DFT (r2SCAN) predicts that CrRuIr6 intermetallic [P4/mmm] has an electric field gradient Vzz at Cr of -1.05 ×10²¹ V/m², a η of the EFG at Cr of 0.00, an abs(CQ) for Cr of 3.82 MHz, a position of the highest-frequency peak in the chromium NQR spectrum of 1.91 MHz, an electric field gradient Vzz at Ru of 1.72 ×10²¹ V/m² and a η of the EFG at Ru of 0.00.
DFT (r2SCAN) gives CsNa(BF4)2 [R-3] an electric field gradient Vzz at Cs of 4.94 ×10²¹ V/m², a η of the EFG at Cs of 0.00, an abs(CQ) for Cs of 0.410 MHz, a position of the highest-frequency peak in the cesium NQR spectrum of 0.088 MHz, an electric field gradient Vzz at Na of 0.096 ×10²¹ V/m² and a η of the EFG at Na of 0.00.
DFT (r2SCAN) predicts that SrIn3 intermetallic [Cmcm] has an electric field gradient Vzz at Sr of 0.42 ×10²¹ V/m², a η of the EFG at Sr of 0.36, an abs(CQ) for Sr of 3.07 MHz and a position of the highest-frequency peak in the strontium NQR spectrum of 0.506 MHz.
DFT (r2SCAN) gives GaOF [P41212] an electric field gradient Vzz at Ga of -9.60 ×10²¹ V/m², a η of the EFG at Ga of 0.94, an abs(CQ) for Ga of 39.7 MHz, a position of the highest-frequency peak in the gallium NQR spectrum of 22.6 MHz, an electric field gradient Vzz at O of -10.8 ×10²¹ V/m² and a η of the EFG at O of 0.15.
DFT (r2SCAN) predicts that Y2Pt4In3Si [P-4m2] has an electric field gradient Vzz at Y of 6.98 ×10²¹ V/m², a η of the EFG at Y of 0.19 and a η of the EFG at Si of 0.00.
DFT (r2SCAN) predicts that LaMg3P3 [R-3] has an electric field gradient Vzz at La of -2.42 ×10²¹ V/m², a η of the EFG at La of 0.00, an abs(CQ) for La of 12.1 MHz, a position of the highest-frequency peak in the lanthanum NQR spectrum of 2.59 MHz, an electric field gradient Vzz at Mg of -0.76 ×10²¹ V/m² and a η of the EFG at Mg of 0.46.
DFT (r2SCAN) gives YZnAsO [P4/nmm] an electric field gradient Vzz at As of 1.90 ×10²¹ V/m², a η of the EFG at As of 0.00, an abs(CQ) for As of 14.3 MHz, a position of the highest-frequency peak in the arsenic NQR spectrum of 7.16 MHz, an electric field gradient Vzz at O of 0.55 ×10²¹ V/m² and a η of the EFG at O of 0.00.
r2SCAN+U predicts that the calcium plutonium oxide CaPu4O12 [C2/m] has an electric field gradient Vzz at Ca of 2.19 ×10²¹ V/m², a η of the EFG at Ca of 0.82, an abs(CQ) for Ca of 2.16 MHz and a position of the highest-frequency peak in the calcium NQR spectrum of 0.430 MHz.